compound  symmetry  system  theory  result
HfSn3S4Se4  Cm, no. 8  -  LDA  hole mass (harmonic mean over directions) 0.436 m_e
Cu2CdSiSe2S2  Fmm2, no. 42  -  r2SCAN  distance to the next valence band 0.00 eV
CoRuZnSn  F-43m  -  r2SCAN  mean Bader basin volume (Co) 12.6 Å³; mean Bader basin volume (Ru) 17.6 Å³; mean Bader basin volume (Zn) 11.4 Å³; mean Bader basin volume (Sn) 15.7 Å³
K2SbF5  Cmcm, no. 63  mobile electrons  r²SCAN+SOC  Seebeck coefficient at 900 K (doping 1e+18 per cm³) -750 μV/K; Seebeck coefficient at 900 K (doping 1e+19 per cm³) -552 μV/K; Seebeck coefficient at 900 K (doping 1e+20 per cm³) -356 μV/K; Seebeck coefficient at 900 K (doping 1e+21 per cm³) -181 μV/K
intermetallic TiRhPtAl  I-4m2, no. 119  lattice fixed to that of TiCoPtAl  PET-OMat-S (machine-learned potential)  lowest optical phonon at the zone centre (negative if imaginary) 108.4 cm⁻¹
Y2AgAuO4 (yttrium silver gold oxide)  P-6m2, no. 187  -  r²SCAN shifted to the HSE06 gap  refractive index at 589 nm (across c) 2.32; refractive index at 589 nm (along c) 2.17
KNi3Si6 (potassium nickel silicide)  P-3m1, no. 164  -  r²SCAN+rVV10  density 4.05 g/cm³; energy above competing phases 28 meV/atom; cohesive energy 4.77 eV/atom; states at Fermi level 0.26 per eV per atom
Hf3TiSn4O12 (hafnium titanium tin oxide)  R-3, no. 148  -  r2SCAN  energy of formation -2.67 eV/atom